| crystal | space group | functional | remark | result |
|---|---|---|---|---|
| monoclinic KNaCuNbOTe3 | P21/c, No. 14 | DFT-r2SCAN | - | unit cell volume 1031 Å³; number of atoms in the cell 32 |
| triclinic tungsten nickel phosphide (WNi3P4) | P-1, No. 2 | r2SCAN+rVV10 | - | unit cell volume (16 atoms) 210.2 Å³ |
| monoclinic Si2C3 | C2/m, No. 12 | PET-MAD-S 1.6+D3(BJ) (machine-learned potential) | - | unit cell volume 195.7 Å³; number of atoms in the cell 20 |
| tetragonal Ta-Ag-Al compound TaAg2Al3 | P4mm, No. 99 | MACE-MPA-0 (machine-learned potential) | - | unit cell volume 99.24 Å³; number of atoms in the cell 6 |
| monoclinic Hf2Te3Se5 | Pm, No. 6 | PET-OMAD-S (machine-learned potential) | - | unit cell volume 262.6 Å³; number of formula units Z 1 |
| Zr2NiAsP | P63/mmc | DFT-PBEsol | - | unit cell volume 163.1 Å³; number of formula units Z 2 |
| Li4Pd2GaAl | P-6m2 | DFT-PBEsol | - | unit cell volume 125.4 Å³; number of formula units Z 1; volume per atom 15.67 Å³ |
| cubic vanadium gallium sulfide (V2GaS4) | Fd-3m, No. 227 | DFT-r2SCAN | not the ground state | unit cell volume (Z = 8) 1032 Å³ |
| cubic francium sodium vanadium chloride (Fr2NaVCl6) | Fm-3m, No. 225 | r2SCAN+U+rVV10 | - | unit cell volume 1108 Å³; number of atoms in the cell 40 |
| rhombohedral KLi2AsBr6 | R-3, No. 148 | PET-OMat-S (machine-learned potential) | - | unit cell volume (hexagonal axes) 961.8 Å³; number of formula units Z 3 |
| tetragonal Mg3Hg2S4Se | I-4m2, No. 119 | DFT-PBEsol | - | unit cell volume 486.0 Å³; number of formula units Z 2; volume per atom 24.30 Å³ |
| monoclinic ordered AsSbS1.5Te1.5 | C2/m, No. 12 | MACE-MPA-0 (machine-learned potential) | - | unit cell volume 598.4 Å³; number of atoms in the cell 20 |
| rhombohedral lithium cobalt manganese oxide (Li2CoMn3O8) | R-3m, No. 166 | MACE-MPA-0 (machine-learned potential) | - | unit cell volume (hexagonal axes) 427.4 Å³; number of atoms in the cell 42 |
| tetragonal Sc-Ti-Re-In compound Sc2Ti2ReIn | P4/mmm, No. 123 | DFT-PBEsol | - | unit cell volume (Z = 1) 112.4 Å³ |
| monoclinic ZrSeI2 | C2/m, No. 12 | DFT-PBE | - | unit cell volume (16 atoms) 831.4 Å³; volume per atom 51.96 Å³ |
| cubic scandium zirconium oxide (ScZr3O) | Pm-3m, No. 221 | DFT-r2SCAN | - | unit cell volume 94.20 Å³; number of atoms in the cell 5 |